{"formula": "Mg4SrY", "sg": "P6_3mc", "xc": "PET-OMat-S (machine-learned potential)", "unit cell volume [Å³]": 338.6, "number of atoms in the cell": 12}
{"formula": "Ge6Ir7Zr4", "sg": "Im-3m", "xc": "r2SCAN", "unit cell volume [Å³]": 548.8, "number of atoms in the cell": 34}